DFT results

Calculations on glassy W<sub>68</sub>Ta<sub>21</sub>Si<sub>11</sub> with r²SCAN (remark: a learned potential made the glass) yield a harmonic heat capacity at 100 K of 0.102 J g⁻¹ K⁻¹, a harmonic heat capacity at 150 K of 0.123 J g⁻¹ K⁻¹, a harmonic heat capacity at 200 K of 0.133 J g⁻¹ K⁻¹, a harmonic heat capacity at 250 K of 0.138 J g⁻¹ K⁻¹, a harmonic heat capacity at 300 K of 0.142 J g⁻¹ K⁻¹ and a harmonic heat capacity at 400 K of 0.145 J g⁻¹ K⁻¹.
With r2SCAN+rVV10, we obtain for Si<sub>0.53</sub>Al<sub>0.47</sub>O<sub>0.71</sub>N<sub>0.71</sub> glass (remark: a learned potential made the glass) a harmonic heat capacity at 100 K of 0.201 J g⁻¹ K⁻¹, a harmonic heat capacity at 150 K of 0.363 J g⁻¹ K⁻¹, a harmonic heat capacity at 200 K of 0.508 J g⁻¹ K⁻¹, a harmonic heat capacity at 250 K of 0.632 J g⁻¹ K⁻¹, a harmonic heat capacity at 300 K of 0.735 J g⁻¹ K⁻¹ and a harmonic heat capacity at 400 K of 0.885 J g⁻¹ K⁻¹.